r²SCAN+rVV10 gives monoclinic YGeCl$_{5}$ (space group C2/c, no. 15) a V/N of 28.1 Å³/atom. r²SCAN+U shifted to the HSE06 gap predicts that monoclinic Ca$_{6}$AlCr$_{3}$Si$_{6}$O$_{24}$ (space group C2/c, no. 15) has an optical absorption edge at 1 μm⁻¹ (direct transitions only) of 5.45 eV, a theoretical absorption onset relative to the band gap of 0.11 eV, an optical absorption edge at 10 μm⁻¹ (direct transitions only) of 6.52 eV, an α$_{dir}$(589 nm) of 0.00 per μm and an ideal PCE at 0.5 μm absorber thickness (direct transitions only) of 0.0 %. DFT (r2SCAN) predicts that Sc5PdAu4 (space group P4/mmm) has an unscreened Drude plasma energy of 5.48 eV, a smallest principal value of unscreened ħω_p of 4.97 eV, a ħω of the lowest plasmon of 11.89 eV, a negative of the ratio of the real to the imaginary part of the permittivity at 633 nm of 0.71, a solar absorptance of an opaque sample of 39 % and a daylight transmittance of a 10 nm film of 63 %. DFT (r2SCAN) predicts that Si41C39 (space group Cm) has a formation energy from the elements of -0.24 eV/atom. DFT (r2SCAN) gives tetragonal ordered MgIn$_{4.5}$Ga$_{0.5}$ (space group P4/mmm, no. 123) a minimum indium–gallium bond distance d$_{min}$ of 3.22 angstrom, a smallest indium–indium separation d$_{min}$ of 3.22 angstrom and a minimum magnesium–indium bond distance d$_{min}$ of 3.22 angstrom. DFT (r2SCAN) gives cubic Sc$_{3}$Ga$_{5}$O$_{12}$ (space group Ia$\bar{3}$d, no. 230) an energy of the self-trapped hole level above the valence band maximum of 2.40 eV, an E$_{ST}$(h⁺) of 0.66 eV and an energy level above the VBM of a hole self-trapped on O of 2.40 eV. hybrid DFT (HSE06) gives strontium replacing silver in monoclinic Ag$_{3}$SbSe$_{2}$S$_{2}$ (space group C2, no. 5) (site 2a at 0 0 0) (remark: further charges may be stable) a (+/0) donor level above the valence band of 1.06 eV and a (+/0) donor level below the conduction band of 0.02 eV. DFT (r2SCAN) gives rhombohedral ThB$_{2}$C (space group R$\bar{3}$m, no. 166) a CIELAB lightness L* of 75, a CIELAB a* of -2, a CIELAB b* (+ yellow, − blue) of 3 and a chroma in the CIE L*a*b* colour space of 3. DFT (r2SCAN) predicts that rhombohedral Sc$_{8}$CO$_{3}$S$_{3}$ (space group R$\bar{3}$m, no. 166) has a Sc 3d projected DOS at the Fermi level (states/eV per Sc atom) of 0.64, a C 2p projected DOS at the Fermi level (states/eV per C atom) of 0.046, an O 2p projected DOS at the Fermi level (states/eV per O atom) of 0.049 and a S 3p projected DOS at the Fermi level (states/eV per S atom) of 0.056. r²SCAN+rVV10 predicts that monoclinic C$_{12}$H$_{10}$Cl$_{2}$Cu$_{2}$N$_{2}$ (space group P2$_{1}$/c, no. 14) has a Cu NQCC (absolute value) of 31.3 MHz, a highest Cu NQR frequency of 16.2 MHz, an electric field gradient V$_{zz}$ at Cl of -6.40 ×10²¹ V/m², an asymmetry parameter η of the Cl EFG tensor of 0.37, a Cl NQCC (absolute value) of 12.6 MHz and a highest Cl NQR frequency of 6.46 MHz. DFT (r2SCAN) predicts that monoclinic Fe$_{5}$Pd$_{7}$ (space group C2/m, no. 12) has an elastic shear modulus of 55 GPa and a Young's modulus of 150 GPa. HSE06+BSE gives trigonal ZnTiTeO$_{6}$ (space group P312, no. 149) an exciton binding energy (lowest direct state) of 0.531 eV, an optical gap (lowest bright exciton) of 3.379 eV and a BSE refractive index at 589 nm of 2.266. DFT-PBEsol gives orthorhombic Li$_{2}$AgCl$_{3}$ (space group Immm, no. 71) a CBM effective mass of 0.41 m_e. PET-OMat-S (machine-learned potential) predicts that rhombohedral ordered In$_{0.2}$Al$_{0.8}$P$_{0.8}$Sb$_{0.2}$ (space group R3m, no. 160) (-3% uniaxial strain along [11-20]) has a lowest optical phonon frequency at Γ (imaginary shown as negative) of 37.82 cm^-1. DFT-PBEsol gives cubic SrGeCl$_{6}$ (space group Fm$\bar{3}$m, no. 225) a lowest optical phonon frequency at Γ (imaginary shown as negative) of -51.25 cm^-1, a mean electronic dielectric constant ε$_{∞}$ of 2.818, a n$_{avg}$ (long-wavelength limit, mean over directions) of 1.679 and a birefringence Δn (n$_{e}$ − n$_{o}$) of 0.000. r²SCAN+rVV10 gives triclinic Nb$_{2}$Te$_{9}$ (space group P$\bar{1}$, no. 2) an electron mass 10° off the a-axis of 0.47 m_e, an electron effective mass m$_{e}$* (12° off the b-axis) of 1.7 m_e and an electron effective mass along a direction 15° from the reciprocal axis c* of 3.7 m_e. DFT (LDA) gives orthorhombic Pt$_{3}$GeSi$_{2}$ (space group C222, no. 21) a DOS near E$_{F}$ (about ±0.2 eV) of 0.404 states/eV per atom. HSE06 + spin-orbit coupling gives the Ge/Al$_{0.6875}$Ga$_{0.3125}$P$_{0.625}$Sb$_{0.375}$ heterojunction, strained to Ge (110) a VBO (Ge relative to Al$_{0.6875}$Ga$_{0.3125}$P$_{0.625}$Sb$_{0.375}$) of 0.623 eV, a theoretical band gap E$_{g}$ of Ge of 0.716 eV and a theoretical band gap E$_{g}$ of Al$_{0.6875}$Ga$_{0.3125}$P$_{0.625}$Sb$_{0.375}$ of 1.33 eV. HSE06 + spin-orbit coupling gives electrons in gamma-SnF2 (space group P41212) a peak relaxation-time-normalized power factor at room temperature of 9.4 ×10¹⁰ W/(m K² s), a peak relaxation-time-normalized power factor at 600 K of 30 ×10¹⁰ W/(m K² s) and a peak relaxation-time-normalized power factor at 900 K of 52 ×10¹⁰ W/(m K² s). hybrid DFT (HSE06) gives copper diffusing interstitially in hexagonal boron nitride (BN) (space group P6$_{3}$/mmc, no. 194) (hexagonal, neutral, unpaired electrons: 1) an E$_{m}$ in the (0 0 1) plane of 0.20 eV. r²SCAN+U predicts that monoclinic Co$_{2}$VO$_{3}$(PO$_{4}$) (space group Cm, no. 8) has a saturation magnetization of 0.56 T. DFT (r2SCAN) predicts that CaYNi4P4 (space group P4/mmm) has a Re ε$_{r}$ at 633 nm wavelength of 1.7 and an imaginary relative permittivity (2nk) at 633 nm of 13. DFT (r2SCAN) predicts that monoclinic NiAu$_{2}$Sn$_{4}$ (space group C2/m, no. 12) has a V/N of 21.8 Å³/atom. hybrid DFT (HSE06) gives LaLu5IrSe2 (space group Amm2) (remark: doubtful: it includes the strain energy of another functional's geometry) a formation energy from the elements of -0.91 eV/atom. r²SCAN + spin-orbit coupling gives holes in the valence band of monoclinic Ag$_{2}$CdSnS$_{4}$ (space group Pm, no. 6) (remark: The undoped crystal's own electrons and holes change the coefficient by 10 μV/K or more up to 10²⁰ per cm³ at 300 K, up to 10²⁰ at 600 K and up to 10²⁰ at 900 K, and the second set's often at heavier doping and lower temperature too. Those values, of which some even have their sign reversed, hang on the gap, and on giving electrons and holes the same relaxation time. r2SCAN can close a real gap. HSE06 gives these bands a gap of 0.41 eV) a S (300 K, doping 1e+18 cm⁻³) of -17 μV/K, a S (300 K, doping 1e+19 cm⁻³) of 48 μV/K, a S (300 K, doping 1e+20 cm⁻³) of 122 μV/K and a S (300 K, doping 1e+21 cm⁻³) of 48 μV/K. hybrid DFT (HSE06) gives a pair made of lithium replacing gallium and sulfur replacing oxygen in monoclinic gallium oxide an E$_{b}$ (($\mathrm{Li_{Ga}}$–$\mathrm{S_{O}}$)$^{••}$ formed from $\mathrm{Li_{Ga}}^{×}$ + $\mathrm{S_{O}}^{••}$, energy released on pairing) of 4.23 eV, an E$_{b}$ (($\mathrm{Li_{Ga}}$–$\mathrm{S_{O}}$)$^{×}$ formed from $\mathrm{Li_{Ga}}$′′ + $\mathrm{S_{O}}^{••}$, energy released on pairing) of 2.29 eV and an E$_{b}$ (($\mathrm{Li_{Ga}}$–$\mathrm{S_{O}}$)′′ formed from $\mathrm{Li_{Ga}}$′′ + $\mathrm{S_{O}}^{×}$, energy released on pairing) of 0.32 eV. hybrid DFT (HSE06) predicts that Pb2CuInO3S (space group P4/nmm) has a mass density of 8.549 g cm⁻³, an average nearest-neighbor distance ⟨d$_{NN}$⟩ of 2.267 angstrom, an a-axis length of 4.133 angstrom, a lattice parameter c of 15.30 angstrom and an average first-shell bond length around the Pb site of 2.510 angstrom. r²SCAN shifted to the HSE06 gap predicts that monoclinic SrEu(CN$_{2}$)Cl$_{2}$ (space group Cm, no. 8) has a refractive index at 589 nm at 25° to the c axis of 1.74, a refractive index along the b axis at 589 nm of 1.76 and a 589 nm refractive index along an indicatrix axis inclined at 17° to a of 1.98. DFT (r2SCAN) gives orthorhombic La$_{3}$RhAg$_{2}$ (space group Cmmm, no. 65) a 400–700 nm absorption cross section per volume of a sphere in water in the small-particle limit of 18 μm²/μm³ and a 700–1350 nm absorption cross section per volume of a sphere in water in the small-particle limit of 8.0 μm²/μm³. r²SCAN+U gives BiMn3(BO3)4 (space group C2) a B 2p orbital occupancy per atom of 1.0, an occupied B 2p band centre relative to the VBM of -5.48 eV, an O 2p orbital occupancy per atom of 5.0 and an occupied O 2p band centre relative to the VBM of -3.89 eV. r²SCAN+rVV10 gives monoclinic SrIn$_{2}$I$_{4}$ (space group C2/m, no. 12) an electron effective mass along b of 0.32 m_e, an electron effective mass along a direction 8° from the reciprocal axis c* of 0.51 m_e and an electron mass 8° off the a-axis of 1.5 m_e. DFT (r2SCAN) predicts that triclinic Mg$_{5}$In$_{6}$ (space group P$\bar{1}$, no. 2) has a Re ε$_{r}$ at 633 nm wavelength of -18 and an imaginary relative permittivity (2nk) at 633 nm of 19.